Calculated properties

According to r2SCAN meta-GGA, La2Rh3IrSn4 [P-4m2] has a cell volume V (Z = 1) of 218.2 Å³.
At the AM05 level, Lu2O2Se [P-3m1] shows a cell volume V of 80.05 Å³ and a number of atoms in the cell of 5.
At the PET-OMat-S (machine-learned potential) level, rock-salt yttrium mononitride [Fm-3m] shows a cell volume V of 117.9 Å³, a number of atoms in the cell of 8 and a volume per atom of 14.74 Å³.
According to MACE-MPA-0 (machine-learned potential), Ti2ZrMoSi4 [Pm] has a cell volume V (8 atoms) of 122.5 Å³ and a volume per atom of 15.31 Å³.
According to PET-OMAD-S (machine-learned potential), CaLaCdCu [F-43m] has a cell volume V (Z = 4) of 404.6 Å³ and a volume per atom of 25.29 Å³.
At the PBEsol+SOC level, TiGa7 [Fm-3m] shows a cell volume V of 524.6 Å³ and a number of atoms in the cell of 32.
According to AM05, tetragonal cerium dicarbide has a cell volume V (Z = 2) of 85.98 Å³.
At the r²SCAN+rVV10 level, Hf2InC MAX phase [P63/mmc] shows a cell volume V (8 atoms) of 139.3 Å³.
According to r²SCAN+U, MnF2 [Pbcn] has a cell volume V (Z = 4) of 154.7 Å³.
According to r²SCAN+rVV10, ScZr3 [Pm-3m] has a cell volume V (4 atoms) of 92.68 Å³.
At the r2SCAN meta-GGA level, Be4Si3CN8 [C2] shows a cell volume V of 258.2 Å³ and a number of atoms in the cell of 32.
According to PET-OMAD-S (machine-learned potential), La4Te2SeS [P2/m] has a cell volume V of 233.1 Å³ and a number of formula units Z of 1.
At the DFT-LDA level, MgHgTe2 [R3m] shows a cell volume V (hexagonal axes) of 392.6 Å³ and a number of formula units Z of 3.
According to r2SCAN meta-GGA, TiPd2Zn [I4/mmm] has a cell volume V of 116.2 Å³ and a number of formula units Z of 2.
At the PET-OMat-S+D3(BJ) (machine-learned potential) level, CdZnS2 [R3m] shows a cell volume V (hexagonal axes, 12 atoms) of 266.6 Å³.
At the DFT-LDA level, Ga2B2N3As [P-6m2] shows a cell volume V of 108.0 Å³ and a number of formula units Z of 1.